crystal & symmetry & method & result \\
\hline
tetragonal Au3Pd5 & I4/mmm & EAM (force field) & unit cell volume 248.9 Å³; number of formula units Z 2; volume per atom 15.55 Å³ \\
cubic ordered VW0.5Mo0.5 & Fm-3m & hybrid DFT (HSE06) & cell volume V (16 atoms) 226.8 Å³; volume per atom 14.17 Å³ \\
rhombohedral CrF6Tl & R-3 & hybrid DFT (HSE06) & unit cell volume (hexagonal axes, Z = 3) 345.3 Å³; volume per atom 14.39 Å³ \\
hexagonal NTa2 & P-31m & hybrid DFT (HSE06) & unit cell volume (9 atoms) 118.8 Å³ \\
rhombohedral BN & R3m & hybrid DFT (HSE06) & conventional cell volume (hexagonal axes, Z = 9) 104.9 Å³; volume per atom 5.830 Å³ \\
α-AlCaF5 & C2/c & SevenNet-0 (machine-learned potential) & conventional cell volume 380.9 Å³; number of atoms in the cell 28 \\
orthorhombic Br5CuK2Tl & Cmc21 & r2SCAN+U+rVV10 & unit cell volume 1082 Å³; number of formula units Z 4 \\
trigonal EuP2Zn2 & P-3m1 & DFT (PBEsol) & unit cell volume 94.04 Å³; number of atoms in the cell 5 \\
rhombohedral Au2In4Pd & R-3m & N12 & unit cell volume (hexagonal axes, Z = 3) 469.3 Å³; volume per atom 22.35 Å³ \\
cubic perovskite BaBiO3 & - & MACE-MPA-0 (machine-learned potential) & cell volume 86.56 Å³; number of formula units Z 1 \\
trigonal AlB3Ga2N6 & P3m1 & r2SCAN+D3(BJ) & volume of the unit cell (Z = 1) 118.4 Å³; volume per atom 9.864 Å³ \\
orthorhombic AuCa & Pnma & DFT (PBE) & conventional cell volume (8 atoms) 205.8 Å³ \\
orthorhombic CTe2 & Cmce & HSE06+D3 & volume of the unit cell (12 atoms) 448.4 Å³ \\
trigonal AuInPd4 & P3m1 & PET-OMAD-S (machine-learned potential) & conventional cell volume (Z = 1) 95.62 Å³; volume per atom 15.94 Å³ \\
hexagonal C3Ti2W & P63/mmc & DFT (r2SCAN) & volume of the conventional unit cell 121.3 Å³; number of formula units Z 2; volume per atom 10.11 Å³ \\
orthorhombic CuPt4Ta3 & Pmmm & HISS & cell volume V (Z = 1) 123.2 Å³; volume per atom 15.40 Å³ \\
orthorhombic BaBiCaGe & Pmmm & DFT (PBEsol) & conventional cell volume 120.6 Å³; number of formula units Z 1 \\
rhombohedral GaInO3 & R32 & DFT (PBEsol) & cell volume V (hexagonal axes, 30 atoms) 336.4 Å³ \\
triclinic Cl8CuKPu2 & P-1 & r2SCAN+rVV10 & cell volume (Z = 1) 323.5 Å³ \\
monoclinic Pd5Pt3Zn3 & Cm & DFT (r2SCAN) & unit cell volume 323.4 Å³; number of atoms in the cell 22; volume per atom 14.70 Å³ \\
rhombohedral SSn2Te & R-3m & DFT (LDA) & unit cell volume (hexagonal axes) 315.3 Å³; number of formula units Z 3 \\
monoclinic Cu2HgSSe2SnTe & Cm & r2SCAN+SOC & volume of the unit cell (16 atoms) 400.4 Å³ \\
monoclinic CuO4U & P21/c & DFT (PBEsol) & unit cell volume (Z = 2) 154.4 Å³ \\
triclinic Cd3Rb2S8Sn2 & P-1 & r2SCAN+rVV10 & unit cell volume (Z = 1) 414.9 Å³ \\